Computed values

We ran HSE06 on YSc2Se4 in #63 and found that its computed band gap is 0.00 eV.
When Pb3Ti2O7 in #139 is calculated with HSE06, the computed band gap is 2.65 eV.
When Zr2PdAu3 in #99 is calculated with PBEsol, the bulk modulus is 172 GPa.
When P at the O position (P_{O}) in YCu3O4 in #223 (substitution level 1/16) is calculated with r2SCAN, the lattice constant a is 5.662 Å, the mean distance from the doped site to its 3 nearest neighbours is 2.159 Å and the change in volume per atom is 3.863 %.
When wurtzite BeSe in P63mc (at 600 K) is calculated with r2SCAN, the frequency below which heat is carried in 100 nm grains (50%) is 136 cm-1 and the frequency below which heat is carried in 100 nm grains (90%) is 182 cm-1.
When Pt8CuAg3 in #115 is calculated with PBEsol, the volume is 16.5 Å³ per atom.
We ran r2SCAN on calcium peroxide in #71 and found that its longest distance from Ca to its first shell of neighbours is 2.412 Å.
We ran r2SCAN on a dilute Fe solute in MnP-type platinum silicide (remark: it replaces Pt; with a chemical potential of -1.38 eV for the replaced atom) and found that its heat of solution from its element is -0.71 eV.
When Sr2NiPtZn6 in Fm-3m is calculated with r2SCAN, the unscreened plasma energy of free electrons is 3.68 eV, the lowest plasmon is 12.22 eV, the sunlight absorbed by an opaque piece is 54 %, the daylight through a 10 nm film is 35 % and the mean interband ε2 from 800 to 2500 nm is 10.
When Hf2ZrCuN in #123 (lattice fixed to that of Hf2ZrAgN) is calculated with optB88-vdW, the density of states within about 0.2 eV of the Fermi level is 0.492 states/eV per atom.
We ran r2SCAN+rVV10 on La2MgZnTe5 in Cmc21 and found that its energy above hull is 21 meV/atom, its cohesive energy is 4.09 eV/atom, its density is 6.21 g/cm³ and its formation energy with spin-orbit coupling is -1.366 eV/atom.
When C13H12AgN3S2 in #2 is calculated with r2SCAN+rVV10, the field gradient Vzz (Ag) is 5.40 ×10²¹ V/m² and the field gradient's asymmetry (Ag) is 0.53.
When CaLa3Fe in #221 is calculated with r2SCAN, the volume is 34.7 Å³ per atom.
When holes in AsPO5 in C2/c is calculated with HSE06 with spin–orbit coupling, the Seebeck coefficient at 900 K (doping 1e+18 per cm³) is 855 μV/K, the Seebeck coefficient at 900 K (doping 1e+19 per cm³) is 657 μV/K, the Seebeck coefficient at 900 K (doping 1e+20 per cm³) is 459 μV/K and the Seebeck coefficient at 900 K (doping 1e+21 per cm³) is 264 μV/K.
When NaRuBr6 in #84 is calculated with r2SCAN+rVV10, the electron mass (in the ab plane) is 6.1 m_e and the electron mass (along c) is 3.1 m_e.
We ran r2SCAN on BaCaRh4In2 in #10 and found that its volume is 24.4 Å³ per atom.
When Pd3Au in #139 (biaxial ε∥ = -2.25%, (100) plane) is calculated with SCAN+rVV10, the computed band gap is 0.00 eV.
We ran r2SCAN on NaO3 in Imm2 and found that its mean Bader basin volume (Na) is 8.5 Å³ and its mean Bader basin volume (O) is 14.4 Å³.
When Fm-3m Cu(110) on P42/nmc HfO2(101), fit 3 is calculated with r2SCAN+rVV10 with HSE06 band edges (remark: this method failed a lab check: a barrier's change between two metals on one substrate), the electron barrier is 1.96 eV and the hole barrier is 4.35 eV.
We ran MS-PBEl on KCo2S2 in #139 (remark: doubtful: it includes the strain energy of another functional's geometry) and found that its formation energy is -0.59 eV per atom.
We ran r2SCAN on MgZn2CrN4 in #31 and found that its elastic constant (C44) is 57.5 GPa, its elastic constant (C55) is 64.6 GPa and its elastic constant (C66) is 65.8 GPa.
When the (021) surface of silver zinc phosphate in #14 (terminated by ZnO over AgO2) is calculated with r2SCAN, the filled surface states above valence top is 0.64 eV and the tensile surface stress averaged over directions is -0.2 N/m.
When the (010) surface of La2Mo3O12 in C2/c (ending in 2 O over 4 O, from the bulk band edges) is calculated with HSE06, the surface ionization energy is 8.84 eV.
We ran HISS on TiRh2 in Cmmm (+1% biaxial strain in the (001) plane) and found that its lowest optical phonon at the zone centre (negative if imaginary) is 99.05 cm⁻¹.